Simulation summary

| formula | symmetry | case | experimental value | method | remark | result |
|---|---|---|---|---|---|---|
| monoclinic Sr2GeS4 | P2_1/m, monoclinic | - | - | r2SCAN | - | volume 25.4 Å³ per atom |
| monoclinic Rb3MnO3 | P2_1/c, monoclinic | - | - | r2SCAN+U | - | rms displacement along one axis at 0 K (Rb) 0.051 Å; rms displacement along one axis at 0 K (Mn) 0.044 Å; rms displacement along one axis at 0 K (O) 0.067 Å |
| α-quartz SiO2 | P3221 | Al on Si's site next to Al on Si's site | - | HSE06 | - | net spin moment (charge -2) 0 μB |
| MgB2C2 | Pnnm | - | - | r2SCAN | - | percent change of axes for 1 percent of volume (a) 0.20; percent change of axes for 1 percent of volume (b) 0.66; percent change of axes for 1 percent of volume (c) 0.14 |
| orthorhombic Rb2Pt3S4 | Fmmm, orthorhombic | interstitial H atom | - | r2SCAN+rVV10 with HSE06 band edges | - | emission width at 300 K (hole capture at charge 0) 0.36 eV |
| trigonal BaPt2O6 | P-31m, trigonal | - | - | r2SCAN | - | log moment slope with log volume 0.33; hydrostatic bulk modulus 89.7 GPa |
| cubic VMnGa2 | F-43m, cubic | - | - | rSCAN | doubtful: a missing or small moment may come from starting with too little spin, or none | density of states within about 0.2 eV of the Fermi level 0.155 states/eV per atom |
| rhombohedral ScLuO3 | R-3c, rhombohedral | - | - | SevenNet-l3i5+D3(BJ) (machine-learned potential) | without LO-TO splitting | highest zone-center phonon frequency 632 cm⁻¹ |
| gamma''-NbNi3 | I4/mmm | -0.5% uniaxial strain along [110] | - | PET-OMat-S (machine-learned potential) | - | energy relative to the unstrained cell 0.240 meV/atom; uniaxial stress, positive in tension -1.251 GPa |
| orthorhombic Th3AuC | Cmcm, orthorhombic | - | - | r2SCAN | - | net magnetic moment 0.00 μB per atom |
| amorphous Hf-La-Si-Al-O-N (cation ratio Hf:La:Si:Al = 59:20:11:10, N/(N+O) = 0.45) | - | - | - | r2SCAN with HSE06's shift | a learned potential made the glass | calculated Tauc gap 3.58 eV; refractive index at 633 nm 2.284 |
| Ga4Al3N2As5 | R3m | - | - | r2SCAN | - | calculated band gap 0.00 eV |
| orthorhombic W2FeB2 | Immm, orthorhombic | - | - | r2SCAN | - | interband ε2 (0.5 eV) 65; interband ε2 (0.75 eV) 51; interband ε2 (1 eV) 47; interband ε2 (1.25 eV) 37; interband ε2 (1.5 eV) 32; interband ε2 (2 eV) 27 |
| Rb2CaCdAs2 | P-4m2 | - | - | PBEsol | - | lowest optical phonon at the zone centre (negative if imaginary) 64.18 cm⁻¹ |
| monoclinic PbH3SBr3 | Cm, monoclinic | - | - | r2SCAN+rVV10 | - | electron mass (along b) 0.34 m_e; electron mass (at 19° from [10−1]) 1.9 m_e; electron mass (at 6° from [101]) 2.7 m_e |
| tetragonal Ir2ZrGa | I4/mmm, tetragonal | - | - | r2SCAN | - | electrons per atom (filled shells, Ir 5d) 8.0; band centre from the Fermi level (filled shells, Ir 5d) -3.01 eV; electrons per atom (filled shells, Zr 4d) 3.0; band centre from the Fermi level (filled shells, Zr 4d) -3.45 eV; electrons per atom (filled shells, Ga 4s) 1.2; band centre from the Fermi level (filled shells, Ga 4s) -7.54 eV |
| Ba2Y2O5 | C2/m | - | - | r2SCAN | - | electron Frohlich coupling 2.55; electron polaron binding 157 meV; electron polaron mass 1.2 m_e; hole Frohlich coupling 4.20; hole polaron binding 265 meV; mean longitudinal polar phonon 59 meV |
| monoclinic RbHfSe2F | P2_1/m, monoclinic | - | - | r2SCAN+rVV10 | - | field gradient Vzz (Rb) -2.74 ×10²¹ V/m²; field gradient's asymmetry (Rb) 0.15; quadrupole coupling size (Rb) 8.83 MHz; highest NQR line (Rb) 4.43 MHz; field gradient Vzz (Hf) -15.4 ×10²¹ V/m²; field gradient's asymmetry (Hf) 0.01 |
| ZrRuSi | P-62m | +1.5% uniaxial strain along [11-20] | - | r2SCAN | - | refractive index at 193 nm 1.836; extinction coefficient at 193 nm 1.800 |
| orthorhombic Sr2Si | Pnma | at 600 K | - | r2SCAN | - | lattice thermal conductivity 0.82 W/(m K); isotopically pure lattice thermal conductivity 0.82 W/(m K); lattice thermal conductivity in 100 nm grains 0.72 W/(m K); lattice thermal diffusivity 0.66 mm²/s; isochoric heat capacity 1.23 MJ/(m³ K); heat capacity weighted anharmonic linewidth percent of frequency 4.9 |
| SrCa3Mn2O8 | P4mm | - | - | r2SCAN+U shifted to the HSE06 gap | - | calculated onset above band gap 0.27 eV; onset of direct absorption at 10 per μm 3.49 eV; direct absorption at 589 nm 0.00 per μm; efficiency of an ideal solar cell 0.5 μm thick by direct absorption 7.3 % |
| hexagonal YNi2In | P6_3/mmc, hexagonal | - | - | PBEsol | - | elastic constant C33 130.6 GPa; elastic constant C44 46.44 GPa; Poisson's ratio (Hill average) 0.333; longitudinal speed of sound in a polycrystal 4.548 km/s; transverse speed of sound in a polycrystal 2.276 km/s; elastic Debye temperature 294.8 K |
| BaSc2Si3O10 | P21/m | Ba vacancy | - | r2SCAN with HSE06 band edges | further charges may be stable | zero phonon line (electron capture at charge -1) 4.85 eV; relaxation energy (electron capture at charge -1) 1.37 eV; mean phonon energy (electron capture at charge -1) 74 meV; lower bound on the Huang Rhys factor (electron capture at charge -1) 18.6; classical barrier to nonradiative capture (electron capture at charge -1) 2.20 eV; emission peak if radiative (electron capture at charge -1) 3.47 eV |
| cubic HfNiCuIn | F-43m, cubic | - | - | LDA | - | density of states within about 0.2 eV of the Fermi level 0.400 states/eV per atom; mean Fermi velocity 4.540 10⁵ m/s |
| Ca2GeP2 | Cmc21 | - | - | r2SCAN | - | strongest infrared line 280 cm-1; strongest infrared line's intensity 440 km/mol; total infrared intensity 2684 km/mol; highest polar longitudinal frequency 362 cm-1 |
| tetragonal Pt4CoNi | P4/nmm, tetragonal | - | - | EAM (force field) | - | volume 13.5 Å³ per atom |
| monoclinic CeBiBr6 | C2/m, monoclinic | - | - | HSE06 | - | calculated least direct gap 3.88 eV |
| tetragonal NaCaOF | P4/mmm, tetragonal | - | - | r2SCAN | - | volume 13.4 Å³ per atom |
| PbCl2-type ThS2 | Pnma, orthorhombic | - | - | r2SCAN + spin-orbit coupling | - | undoped Seebeck coefficient (a, 900 K) -98 μV/K; undoped Seebeck coefficient (b, 900 K) 142 μV/K |
| monoclinic SnGeS3 | P2_1/c, monoclinic | - | density = 3.879 g/cm³ (monoclinic, calculated from X-ray cell) | r2SCAN+rVV10 | - | energy above hull 0.0 meV/atom; cohesive energy 3.80 eV/atom; density 3.90 g/cm³; formation energy with spin-orbit coupling -0.448 eV/atom |
| orthorhombic Hf4PtCu | Cmmm, orthorhombic | - | - | r2SCAN | metallic, and in good metals electrons carry most of the heat | bulk over shear modulus 2.52; longitudinal sound speed 3.96 km/s; transverse sound speed 2.02 km/s; mean sound speed 2.26 km/s; Debye temperature 252 K; minimum lattice thermal conductivity 0.62 W/(m K) |
| TmAgTe2 | P-3m1 | - | - | r2SCAN+rVV10 | - | rms displacement at 298 K (Ag, c) 0.154 Å; rms displacement at 298 K (Ag, perpendicular to c) 0.169 Å; rms displacement at 298 K (Tm, c) 0.096 Å; rms displacement at 298 K (Tm, perpendicular to c) 0.098 Å; rms displacement at 298 K (Te, c) 0.095 Å; rms displacement at 298 K (Te, perpendicular to c) 0.097 Å |